compound, space group, theory, result
AlAu3Nb12, Pmmm, r²SCAN, unscreened Drude plasma frequency ħω_p 2.47 eV; minimum unscreened plasma energy over polarizations 2.05 eV; energy of the lowest-lying plasmon 18.09 eV; negative of the ratio of the real to the imaginary part of the permittivity at 633 nm 0.26; solar absorptance at zero transmittance 33 %; VLT (10 nm film) 15 %
RbPdTe, C2/m, r2SCAN+rVV10, unscreened Drude plasma frequency ħω_p 3.12 eV; minimum unscreened plasma energy over polarizations 0.12 eV; energy of the lowest-lying plasmon 2.18 eV; transparency window width above the plasmon energy 0.64 eV; solar absorptance at zero transmittance 67 %; VLT (10 nm film) 84 %
Zn4Cu8Y, I4/mmm, r²SCAN, unscreened Drude plasma frequency ħω_p 5.77 eV; minimum unscreened plasma energy over polarizations 5.15 eV; energy of the lowest-lying plasmon 12.33 eV; negative of the ratio of the real to the imaginary part of the permittivity at 633 nm 1.6; solar absorptance at zero transmittance 24 %; VLT (10 nm film) 35 %
AlZnHf6, P4/mmm, r²SCAN, unscreened Drude plasma frequency ħω_p 3.13 eV; energy of the lowest-lying plasmon 17.11 eV; negative of the ratio of the real to the imaginary part of the permittivity at 633 nm 0.02; solar absorptance at zero transmittance 38 %; VLT (10 nm film) 18 %; hyperbolic bandwidth 0.00 eV
Cu3RhBa2Sb4, P-4m2, r²SCAN, unscreened Drude plasma frequency ħω_p 3.61 eV; minimum unscreened plasma energy over polarizations 1.72 eV; energy of the lowest-lying plasmon 12.32 eV; negative of the ratio of the real to the imaginary part of the permittivity at 633 nm 0.28; solar absorptance at zero transmittance 44 %; VLT (10 nm film) 45 %
Cr4MoZr, F-43m, r²SCAN, unscreened Drude plasma frequency ħω_p 2.88 eV; energy of the lowest-lying plasmon 10.49 eV; solar absorptance at zero transmittance 37 %; VLT (10 nm film) 10 %; mean interband ε″ (800–2500 nm) 47
Al3Pt4MgSr2, P-4m2, r²SCAN, unscreened Drude plasma frequency ħω_p 4.84 eV; minimum unscreened plasma energy over polarizations 3.99 eV; energy of the lowest-lying plasmon 11.55 eV; negative of the ratio of the real to the imaginary part of the permittivity at 633 nm 0.69; solar absorptance at zero transmittance 32 %; VLT (10 nm film) 34 %
Sr2CaLaS4, P2/m, r2SCAN+rVV10, unscreened Drude plasma frequency ħω_p 3.27 eV; minimum unscreened plasma energy over polarizations 3.05 eV; energy of the lowest-lying plasmon 1.45 eV; transparency window width above the plasmon energy 0.31 eV; solar absorptance at zero transmittance 70 %; VLT (10 nm film) 93 %
SnLa, Cmcm, r²SCAN, unscreened Drude plasma frequency ħω_p 2.88 eV; minimum unscreened plasma energy over polarizations 1.53 eV; energy of the lowest-lying plasmon 12.60 eV; solar absorptance at zero transmittance 54 %; VLT (10 nm film) 31 %; hyperbolic bandwidth 0.28 eV
Fe13Si3, Pm-3m, r²SCAN, unscreened Drude plasma frequency ħω_p 4.49 eV; negative of the ratio of the real to the imaginary part of the permittivity at 633 nm 0.09; solar absorptance at zero transmittance 38 %; VLT (10 nm film) 21 %; mean interband ε″ (800–2500 nm) 32
PtCo2Ti6, Immm, r²SCAN, unscreened Drude plasma frequency ħω_p 1.72 eV; minimum unscreened plasma energy over polarizations 1.26 eV; energy of the lowest-lying plasmon 14.64 eV; solar absorptance at zero transmittance 41 %; VLT (10 nm film) 17 %; hyperbolic bandwidth 0.00 eV
ZnFe2Ta, Fm-3m, r²SCAN, unscreened Drude plasma frequency ħω_p 3.40 eV; energy of the lowest-lying plasmon 16.43 eV; solar absorptance at zero transmittance 44 %; VLT (10 nm film) 26 %; mean interband ε″ (800–2500 nm) 38
Zn11HfMg, C2/m, r²SCAN, unscreened Drude plasma frequency ħω_p 5.11 eV; minimum unscreened plasma energy over polarizations 4.68 eV; energy of the lowest-lying plasmon 12.85 eV; solar absorptance at zero transmittance 35 %; VLT (10 nm film) 10 %; hyperbolic bandwidth 0.00 eV
MoHf2B2, P4/mbm, r²SCAN, unscreened Drude plasma frequency ħω_p 4.87 eV; minimum unscreened plasma energy over polarizations 4.09 eV; energy of the lowest-lying plasmon 21.72 eV; negative of the ratio of the real to the imaginary part of the permittivity at 633 nm 0.06; solar absorptance at zero transmittance 44 %; VLT (10 nm film) 36 %
Ir6WV, P-6m2, r²SCAN, unscreened Drude plasma frequency ħω_p 4.82 eV; minimum unscreened plasma energy over polarizations 4.50 eV; solar absorptance at zero transmittance 38 %; VLT (10 nm film) 9 %; hyperbolic bandwidth 0.00 eV; mean interband ε″ (800–2500 nm) 37
Ca7Ni4Sn13, P4/m, r²SCAN, unscreened Drude plasma frequency ħω_p 2.65 eV; minimum unscreened plasma energy over polarizations 2.00 eV; energy of the lowest-lying plasmon 13.52 eV; negative of the ratio of the real to the imaginary part of the permittivity at 633 nm 0.01; solar absorptance at zero transmittance 43 %; VLT (10 nm film) 22 %